| Compound | Symmetry | Functional | Result |
|---|---|---|---|
| V4O5F7 | No. 1 | r2SCAN+U | stiffness coefficient c45 -2.1 GPa; stiffness coefficient c46 0.5 GPa; stiffness coefficient c56 21.0 GPa |
| monoclinic CoBa2Si2O7 | - | r2SCAN+U | stiffness coefficient c11 156 GPa; stiffness coefficient c12 54.2 GPa; stiffness coefficient c13 64.5 GPa; stiffness coefficient c22 128 GPa; stiffness coefficient c23 51.1 GPa; stiffness coefficient c33 138 GPa |
| Li3SbO4 | No. 13 | r²SCAN | stiffness coefficient c11 169 GPa; stiffness coefficient c12 54.5 GPa; stiffness coefficient c13 35.1 GPa; stiffness coefficient c22 181 GPa; stiffness coefficient c23 48.9 GPa; stiffness coefficient c33 263 GPa |
| C6H10Cl2N2O | No. 2 | r2SCAN+rVV10 | stiffness coefficient c24 1.5 GPa; stiffness coefficient c25 0.3 GPa; stiffness coefficient c26 -4.0 GPa; stiffness coefficient c34 1.5 GPa; stiffness coefficient c35 -8.1 GPa; stiffness coefficient c36 -2.1 GPa |
| Ga2Pd2HfMg | No. 164 | r²SCAN | stiffness coefficient c11 215 GPa; stiffness coefficient c12 118 GPa; stiffness coefficient c13 49.4 GPa; stiffness coefficient c33 125 GPa; stiffness coefficient c44 31.9 GPa; stiffness coefficient c14 -5.6 GPa |
| PdCoCuO4 | No. 74 | r2SCAN+U | stiffness coefficient c11 280 GPa; stiffness coefficient c12 133 GPa; stiffness coefficient c13 143 GPa; stiffness coefficient c22 302 GPa; stiffness coefficient c23 168 GPa; stiffness coefficient c33 278 GPa |
| WTi5C5 | No. 12 | r²SCAN | stiffness coefficient c44 152 GPa; stiffness coefficient c55 180 GPa; stiffness coefficient c66 150 GPa; stiffness coefficient c15 -16.6 GPa; stiffness coefficient c25 0.7 GPa; stiffness coefficient c35 14.8 GPa |
| SnP2O7 | No. 14 | r²SCAN | stiffness coefficient c44 59.4 GPa; stiffness coefficient c55 58.1 GPa; stiffness coefficient c66 29.7 GPa; stiffness coefficient c15 2.0 GPa; stiffness coefficient c25 -9.9 GPa; stiffness coefficient c35 -13.8 GPa |
| CuLa3SiS7 | No. 173 | r²SCAN | stiffness coefficient c11 116 GPa; stiffness coefficient c12 39.8 GPa; stiffness coefficient c13 46.1 GPa; stiffness coefficient c33 102 GPa; stiffness coefficient c44 34.9 GPa |
| Ba3Mn2MoO9 | P-3m1 | r2SCAN+U | stiffness coefficient c11 260 GPa; stiffness coefficient c12 92.2 GPa; stiffness coefficient c13 73.9 GPa; stiffness coefficient c33 277 GPa; stiffness coefficient c44 65.0 GPa; stiffness coefficient c14 25.0 GPa |
| Bi3ScTi3O12 | Pc | r²SCAN | stiffness coefficient c46 3.5 GPa |
| GaCl2 | Pnna | r2SCAN+rVV10 | stiffness coefficient c11 33.4 GPa; stiffness coefficient c12 13.1 GPa; stiffness coefficient c13 10.5 GPa; stiffness coefficient c22 25.1 GPa; stiffness coefficient c23 8.3 GPa; stiffness coefficient c33 29.7 GPa |
| ZrCuRbS3 | No. 63 | r²SCAN | stiffness coefficient c44 15.4 GPa; stiffness coefficient c55 35.3 GPa; stiffness coefficient c66 22.0 GPa |
| RbVF4·2H2O | No. 15 | r2SCAN+U | stiffness coefficient c46 1.6 GPa |
| Ni3Zr2P3 | No. 62 | r²SCAN | stiffness coefficient c11 298 GPa; stiffness coefficient c12 140 GPa; stiffness coefficient c13 124 GPa; stiffness coefficient c22 297 GPa; stiffness coefficient c23 110 GPa; stiffness coefficient c33 312 GPa |
| ErNaP2S6 | No. 2 | r²SCAN | stiffness coefficient c24 -5.2 GPa; stiffness coefficient c25 1.2 GPa; stiffness coefficient c26 -2.9 GPa; stiffness coefficient c34 -9.4 GPa; stiffness coefficient c35 1.2 GPa; stiffness coefficient c36 2.4 GPa |
| Hf2N2Se | No. 71 | r²SCAN | stiffness coefficient c44 24.2 GPa; stiffness coefficient c55 66.5 GPa; stiffness coefficient c66 125 GPa |
| Ca2GeS3 | No. 71 | r²SCAN | stiffness coefficient c44 29.6 GPa; stiffness coefficient c55 62.1 GPa; stiffness coefficient c66 30.0 GPa |
| YPSe2S2 | P-1 | r2SCAN+rVV10 | stiffness coefficient c11 73.9 GPa; stiffness coefficient c12 15.6 GPa; stiffness coefficient c13 13.8 GPa; stiffness coefficient c22 61.9 GPa; stiffness coefficient c23 12.0 GPa; stiffness coefficient c33 24.6 GPa |
| SrZn2Ge2 | I4/mmm | r²SCAN | stiffness coefficient c11 74.0 GPa; stiffness coefficient c12 52.6 GPa; stiffness coefficient c13 50.9 GPa; stiffness coefficient c33 97.0 GPa; stiffness coefficient c44 31.8 GPa; stiffness coefficient c66 28.7 GPa |
| C12H20N6O2 | P-1 | r2SCAN+rVV10 | stiffness coefficient c11 28.9 GPa; stiffness coefficient c12 10.2 GPa; stiffness coefficient c13 5.6 GPa; stiffness coefficient c22 20.5 GPa; stiffness coefficient c23 7.9 GPa; stiffness coefficient c33 20.7 GPa |
| Zr5S8 | No. 166 | r²SCAN | stiffness coefficient c11 159 GPa; stiffness coefficient c12 39.1 GPa; stiffness coefficient c13 46.9 GPa; stiffness coefficient c33 106 GPa; stiffness coefficient c44 48.0 GPa; stiffness coefficient c14 -15.4 GPa |
| AlScSr2S5 | No. 36 | r²SCAN | stiffness coefficient c11 124 GPa; stiffness coefficient c12 29.5 GPa; stiffness coefficient c13 31.0 GPa; stiffness coefficient c22 72.7 GPa; stiffness coefficient c23 41.3 GPa; stiffness coefficient c33 71.7 GPa |
| CuIrLa2C | No. 123 | r²SCAN | stiffness coefficient c11 171 GPa; stiffness coefficient c12 42.9 GPa; stiffness coefficient c13 39.0 GPa; stiffness coefficient c33 389 GPa; stiffness coefficient c44 21.1 GPa; stiffness coefficient c66 28.0 GPa |
| Sn3Sc10Sb3 | No. 189 | r²SCAN | stiffness coefficient c11 157 GPa; stiffness coefficient c12 59.3 GPa; stiffness coefficient c13 36.7 GPa; stiffness coefficient c33 135 GPa; stiffness coefficient c44 51.0 GPa |
| RuFeMgP2 | No. 119 | r²SCAN | stiffness coefficient c11 273 GPa; stiffness coefficient c12 112 GPa; stiffness coefficient c13 76.8 GPa; stiffness coefficient c33 235 GPa; stiffness coefficient c44 52.6 GPa; stiffness coefficient c66 82.8 GPa |
| AuGe2Te2 | No. 15 | r2SCAN+rVV10 | stiffness coefficient c44 17.4 GPa; stiffness coefficient c55 15.3 GPa; stiffness coefficient c66 23.6 GPa; stiffness coefficient c15 9.1 GPa; stiffness coefficient c25 11.9 GPa; stiffness coefficient c35 5.5 GPa |
| La2MnO5 | P21/c | r2SCAN+U | stiffness coefficient c11 159 GPa; stiffness coefficient c12 89.4 GPa; stiffness coefficient c13 127 GPa; stiffness coefficient c22 206 GPa; stiffness coefficient c23 95.2 GPa; stiffness coefficient c33 285 GPa |
| Mg3In2S6 | R3 | r2SCAN+rVV10 | stiffness coefficient c15 -0.1 GPa |
| SnAgAsS4 | No. 74 | r²SCAN | stiffness coefficient c44 32.0 GPa; stiffness coefficient c55 23.9 GPa; stiffness coefficient c66 13.4 GPa |
| MgAgBaF6 | No. 12 | r²SCAN | stiffness coefficient c46 -4.7 GPa |
| RbLiCl2 | Cmcm | r2SCAN+rVV10 | stiffness coefficient c44 5.3 GPa; stiffness coefficient c55 11.0 GPa; stiffness coefficient c66 20.2 GPa |